Zr$_{4}$TiO$_{5}$ (C2/m) / PBEsol / mean atomic volume: 13 Å³ per atom
CsRbH$_{2}$Br$_{4}$ (I422) / PBEsol (remark: without LO-TO splitting) / top zone-centre optical mode: 1004 cm-1
Ba$_{4}$SbP$_{2}$ (I$\bar{4}$2d) / r2SCAN+rVV10 / 5d-projected local density of states at the Fermi level per eV per barium atom: 0.31 / 5s-projected local density of states at the Fermi level per eV per antimony atom: 0.010 / 5p-projected local density of states at the Fermi level per eV per antimony atom: 2.18 / 3p-projected local density of states at the Fermi level per eV per phosphorus atom: 1.62
Ni2InSe2S (Cc) / r2SCAN / mean atomic volume: 21 Å³ per atom
SiBr$_{4}$ (C2/c), at 8 gigapascals / EV93 / conduction-band effective mass: 1.24 m_e
EuRu$_{2}$As$_{2}$ (I4/mmm) / r2SCAN / CIELAB lightness L*: 73 / CIELAB red-green coordinate a*: 0.00 / colour coordinate b*: -1 / chroma in the CIE L*a*b* colour space: 1
SrB$_{6}$ (Pm$\bar{3}$m) / HSEsol / enthalpy of formation: -0.5 eV atom⁻¹ [measured: formation enthalpy = -50.4 kcal/mol (298 K)]
Ba$_{2}$RhPdZn$_{6}$ (Fm$\bar{3}$m) / r2SCAN / zinc 3d occupation number per atom: 10 / normalized first moment of the occupied Zn 3d projected density of states about E$_{F}$: -7.17 eV
V$_{3}$Co$_{2}$Pt$_{3}$ (Pmmm) / r2SCAN / magnitude of m$_{s}$(Co) with SOC: 1.51 μ_B
W3Ir on amorphous ZrO2 / r2SCAN (remark: a learned potential made the glass) / Φ$_{m}$,vac (separated metal slab): 4.389 eV / unrelaxed work of separation: 3.419 J/m^2
Sr$_{2}$Ca$_{2}$Sb$_{2}$S (I4/mmm) / HSE06 / calculated minimum direct band gap: 1.68 eV / calculated E$_{g}$^SOC: 1.23 eV / calculated smallest same-k valence-to-conduction gap with SOC: 1.49 eV
CaMg$_{2}$Zn$_{2}$In$_{2}$ (R$\bar{3}$m) / r2SCAN / Re(ε) at 633 nm: -4.4 / imaginary part of the relative permittivity at 633 nm: 27
InTe$_{2}$Se (P2$_{1}$/m), (10$\bar{1}$) facet, top layer TeSe, then Te / r2SCAN+rVV10 / mean tensile surface stress (τ$_{11}$ + τ$_{22}$)/2: 0.5 N/m
GaO (Pbca), spin-restricted / r2SCAN / mass density: 4.97 g/cm³ / E$_{coh}$ per atom: 4.61 eV atom⁻¹
CuAl$_{2}$SiTe$_{6}$ (C2) / r2SCAN+rVV10 / enthalpy of formation: -0.3 eV atom⁻¹
rock-salt NaF (Fm$\bar{3}$m), biaxially strained by +1.5% in the (111) plane / PBEsol (remark: doubtful) / lowest zone-center optical phonon frequency (negative if imaginary): 235.9 cm-1